At the DFT-r2SCAN level, AuAlSeS (space group Cm) shows a cell volume of 505.9 Å³, a number of formula units Z of 6 and a volume per atom of 21.08 Å³.
According to DFT (LDA), CuAu-ordered InGaSb2 (space group P-4m2, no. 115) has a cell volume (4 atoms) of 121.3 Å³.
According to SevenNet-l3i5 (machine-learned potential), CePdGa6 (space group P4/mmm, no. 123) has a cell volume of 153.4 Å³ and a number of formula units Z of 1.
At the DFT-r2SCAN level, Ba6Au3In (space group P21/m) shows a cell volume of 865.6 Å³ and a number of atoms in the cell of 20.
According to DFT-r2SCAN, lautite (CuAsS) (space group Pnma, no. 62) has a cell volume of 231.2 Å³, a number of formula units Z of 4 and a volume per atom of 19.27 Å³.
According to PET-OMat-S (machine-learned potential), rock-salt YAs (space group Fm-3m) has a cell volume of 198.2 Å³ and a number of atoms in the cell of 8.
At the DFT-PBE level, L10 PtHg shows a cell volume (Z = 1) of 36.28 Å³.
According to r²SCAN+rVV10, olivine-type Ca2GeO4 has a cell volume of 399.8 Å³ and a number of atoms in the cell of 28.